## Cu4 Ni4 Rh1 [I4/mmm, no. 139]
r2SCAN meta-GGA results
magnetisation μ_0M: 0.34 T
spin polarization at the Fermi level: -52 %